Calculated properties

[RPBE] BaMg₄ [I4/mmm] (remark: without LO-TO splitting): highest zone-center phonon frequency = 213 cm⁻¹
[PET-OMAD-S (machine-learned potential)] SbTa₃ [Pm-3n] (remark: without LO-TO splitting): highest zone-center phonon frequency = 219 cm⁻¹
[r2SCAN+rVV10] Cl₄I₂K₂Te [I4/m] (remark: without LO-TO splitting): highest zone-center phonon frequency = 266 cm⁻¹
[PET-OMAD-S (machine-learned potential)] YGa2 [P6/mmm], +3.6% biaxial strain in the (0001) plane (remark: without LO-TO splitting): highest zone-center phonon frequency = 240 cm⁻¹